Calculations on tetragonal strontium magnesium phosphide (SrMg₂P₂) (I4/mmm) with DFT-PBEsol yield a cell volume of 219.8 Å³ and a number of formula units Z of 2.
Calculations on NaAg3HfS4 (P-43m) with MACE-MPA-0 (machine-learned potential) yield a conventional cell volume of 234.5 Å³, a number of atoms in the cell of 9 and a volume per atom of 26.05 Å³.
Calculations on tetragonal C1 N5 Nb3 Ru3 (P4mm) with PET-OMat-S (machine-learned potential) yield a cell volume (12 atoms) of 126.1 Å³.
Calculations on BaPd4O8 (R-3m) with MACE-MPA-0 (machine-learned potential) yield a unit cell volume (hexagonal axes, Z = 3) of 632.8 Å³.
With r2SCAN+rVV10, we obtain for monoclinic Co1 H2 O4 Rh1 (Cm) a unit cell volume of 137.3 Å³ and a number of formula units Z of 2.
Calculations on hexagonal lithium iron dioxide (P6̄m2) with r2SCAN+U yield a volume of the unit cell (Z = 1) of 39.92 Å³.
Calculations on La3InSn3 (C2/m) with DFT-PBEsol yield a unit-cell volume (28 atoms) of 826.2 Å³.
With DFT-PBE, we obtain for CaPd2Ge2 (I4/mmm) a unit cell volume of 192.6 Å³, a number of formula units Z of 2 and a volume per atom of 19.26 Å³.